Calculated properties

1. PaGe<sub>3</sub> (Pm-3m, no. 221): r2SCAN position of the reflectivity dip 480 nm, reflectance at the dip 54 %